Simulation summary

Crystal, Symmetry, Theory, ΔHf [eV atom⁻¹]
double perovskite Cs2BiCuCl6, Fm-3m, r2SCAN+rVV10, -1.63